Simulation summary

With r²SCAN+rVV10, we obtain for BaV2O2F8 (space group P-1) an effective mass of holes at an angle of 15° to [110] of 4.4 mₑ, an effective mass of holes at an angle of 11° to [1−1−1] of 15 mₑ and an effective mass of holes at an angle of 19° to [101] of 22 mₑ.
With DFT (r2SCAN), we obtain for CaTiN2 (space group Pna21) a hole effective mass along the b axis of 0.94 mₑ, a c-axis hole mass mh,c of 1.3 mₑ and a hole eff. mass (a direction) of 1.3 mₑ.
With DFT (r2SCAN), we obtain for Sr2BiAlO6 (space group I4/m) an in-plane (ab) hole effective mass of 3.0 mₑ and a c-axis hole mass mh,c of 1.0 mₑ.
Calculations on RbPCl4 (space group C2/m) with r²SCAN+rVV10 yield a hole effective mass along the b axis of 1.0 mₑ and a hole eff. mass (a direction) of 7.0 mₑ.